Calculations on LaNO4Th2 (space group Imm2) with DFT-r2SCAN yield a volume of the unit cell (Z = 2) of 272.5 Å³.
Calculations on AsBaHMg (space group P3m1) with DFT-r2SCAN yield a unit-cell volume of 90.08 Å³, a number of atoms in the cell of 4 and a volume per atom of 22.52 Å³.
Calculations on TiTaSiGe (space group Pmm2) with PET-OMAD-S (machine-learned potential) yield a unit cell volume of 124.7 Å³ and a number of formula units Z of 2.
Calculations on PdIrNi2Ge2 (palladium iridium nickel germanide) (space group P-6m2) with MS-B86bl yield a unit cell volume of 79.43 Å³, a number of atoms in the cell of 6 and a volume per atom of 13.24 Å³.
With r2SCAN+rVV10, we obtain for C24H24Cl2N8O4Pt (space group P-1) a cell volume V of 643.9 Å³, a number of atoms in the cell of 63 and a volume per atom of 10.22 Å³.
With DFT-PBEsol, we obtain for Nb2Ti3W3N8 (space group P3m1) a unit-cell volume of 159.9 Å³ and a number of atoms in the cell of 16.
Calculations on Li2RuGa3 intermetallic (space group R-3m) with DFT-PBEsol yield a volume of the conventional unit cell (hexagonal axes) of 286.2 Å³ and a number of formula units Z of 3.
Calculations on RuAg3Co2 (space group P3m1) with DFT-r2SCAN yield a volume of the conventional unit cell of 88.12 Å³ and a number of atoms in the cell of 6.
Calculations on ordered PbS0.5Se0.5 (space group R-3m) with DFT-PBE yield a conventional cell volume (hexagonal axes, 12 atoms) of 340.9 Å³.
With DFT-r2SCAN, we obtain for CaLa2Ni4Ga2 intermetallic (space group C2/m) a unit-cell volume of 346.7 Å³ and a number of formula units Z of 2.
Calculations on LaAgTe (space group P4/nmm) with vdW-DF2 yield a unit cell volume of 197.9 Å³ and a number of atoms in the cell of 6.
With r2SCAN+rVV10, we obtain for In2ZrF6 (indium zirconium fluoride) (space group P-3m1) a volume of the conventional unit cell (Z = 1) of 157.8 Å³.
With DFT-r2SCAN, we obtain for AtLaLi2O6 (space group R-3) a volume of the unit cell (hexagonal axes, 30 atoms) of 400.2 Å³.
With DFT-HSE06, we obtain for CuGePSe (space group R3m) a unit cell volume (hexagonal axes) of 245.5 Å³ and a number of formula units Z of 3.
With r2SCAN+rVV10, we obtain for Cu3Te2Se (space group Pmmn) a unit cell volume of 255.2 Å³ and a number of formula units Z of 2.
With DFT-r2SCAN, we obtain for VMnPtGa intermetallic (space group F-43m) a unit cell volume of 229.9 Å³ and a number of atoms in the cell of 16.
With MACE-MPA-0 (machine-learned potential), we obtain for ordered Sn0.2Si0.8C (space group I-4m2) a cell volume V (20 atoms) of 231.2 Å³ and a volume per atom of 11.56 Å³.
Calculations on PdF2-type F2Mg with DFT-r2SCAN yield a volume of the unit cell of 120.2 Å³ and a number of formula units Z of 4.
With DFT-r2SCAN, we obtain for AgBe4O7Sb (space group P6_3mc) a unit-cell volume (26 atoms) of 229.3 Å³.
Calculations on Y3CoZn2Al3 (space group P-62m) with DFT-r2SCAN yield a cell volume (9 atoms) of 175.1 Å³.
With r2SCAN+U, we obtain for CoAlO3 (cobalt aluminum oxide) (space group R-3) a cell volume (hexagonal axes) of 256.2 Å³ and a number of atoms in the cell of 30.
With DFT-PBEsol, we obtain for SSeZn2 (space group Cm) a unit cell volume of 332.7 Å³, a number of formula units Z of 4 and a volume per atom of 20.79 Å³.
Calculations on BGeNaO4 (space group I-4) with DFT-r2SCAN yield a cell volume of 159.5 Å³, a number of atoms in the cell of 14 and a volume per atom of 11.39 Å³.
Calculations on MgZnO2 (magnesium zinc oxide) (space group P-4m2) with DFT-PBE yield a unit cell volume of 49.03 Å³, a number of formula units Z of 1 and a volume per atom of 12.26 Å³.
Calculations on RbKO (rubidium potassium oxide) (space group P-62m) with DFT-r2SCAN yield a cell volume V (9 atoms) of 190.7 Å³.
Calculations on Ag2GeO4Pb (space group I222) with DFT-r2SCAN yield a unit-cell volume of 237.4 Å³ and a number of formula units Z of 2.
Calculations on quartz (O2Si) (space group P3_221) with BKS (force field) yield a conventional cell volume (Z = 3) of 114.5 Å³.
With DFT-r2SCAN, we obtain for Y3ScO6 (yttrium scandium oxide) (space group R3) a unit-cell volume (hexagonal axes, Z = 3) of 412.4 Å³.
With DFT-PBEsol, we obtain for YTcSi (yttrium technetium silicide) (space group P4/nmm) a unit cell volume (6 atoms) of 116.2 Å³ and a volume per atom of 19.36 Å³.
With DFT-r2SCAN, we obtain for AlC4CuN4 (space group P-43m) a cell volume (Z = 1) of 196.9 Å³.
Calculations on NbW5Ta2 intermetallic (space group I4/mmm) with DFT-PBEsol yield a unit cell volume of 260.3 Å³ and a number of formula units Z of 2.
Calculations on InF3 (space group R-3c) with PET-OMat-S+D3(BJ) (machine-learned potential) yield a unit-cell volume (hexagonal axes, 24 atoms) of 360.8 Å³.